Simulation summary

monolayer PbI2 on AuIn2(111) / r²SCAN+rVV10 with HSE06 band edges (remark: this method failed a lab check: a barrier's change between two contacts, against spectra) / Schottky barrier height for holes 2.607 eV
BaPd(SO₄)₂ in C2/m / r²SCAN / bulk elastic modulus 32 GPa
Bi2Te7Cl8 in P-1 / r²SCAN+rVV10 / splitting of the top two valence bands 0.14 eV
BaGaAlO₄ in P6₃ / r²SCAN / computed band gap 4.41 eV
In₂GeTe₄ in I-4 / r²SCAN+rVV10 / magnetic moment per atom 0.00 Bohr magnetons per atom
Sr4Zn3Si5 in P-6m2 / r²SCAN / elastic constant C11 114 GPa / elastic constant C12 37.5 GPa / elastic constant C13 24.8 GPa / elastic constant C33 90.5 GPa / elastic constant C44 38.2 GPa
B1 PbTe, point defect Pbᵢ / DD-RSH-CAM (remark: further charges may be stable) / (2+/1+) defect level above the top of the valence band 0.93 eV / (2+/1+) defect level below the bottom of the conduction band 0.00 eV / (1+/0) defect level above the top of the valence band 0.93 eV / (1+/0) defect level below the bottom of the conduction band 0.00 eV
RbK₂InAs₂ in Ibam / r²SCAN+rVV10 / magnetic moment per atom 0.00 Bohr magnetons per atom
GaRhS₃ in Pnma, T/K = 300 / r²SCAN / κ-weighted median phonon group velocity for transport along the most conductive direction 2.2 km s⁻¹ / median lifetime of heat-carrying phonons along the direction of highest thermal conductivity 32 ps
Re3N in P-6m2 / r²SCAN / TCR at 300 K 0.40 % per K / electrical resistivity at 77 K 1.6 micro-ohm cm / electrical resistivity ρ at 300 K of a 8 nm wire oriented along the most favourable of the three axes 14 micro-ohm cm / current-weighted electron mean free path at 300 K 6.5 nm / τ_Drude (300 K) 8.8 fs / Wiedemann–Franz electronic thermal conductivity at 300 K 51 W/(m·K)
Ba₂Sc₂Si₂O in I4/mmm / r²SCAN+rVV10 / per-atom electron population of the occupied Ba(5p) states 5.9 / occupied Ba 5p band centre relative to EF -13.89 eV / per-atom electron population of the occupied Sc(3d) states 1.6 / occupied Sc 3d band centre relative to EF -2.79 eV / per-atom electron population of the occupied Si(3p) states 3.8 / occupied Si 3p band centre relative to EF -1.66 eV
CaZrSi2O7 in C2, (20-1) surface / r²SCAN / surface formation energy 1.41 J/m²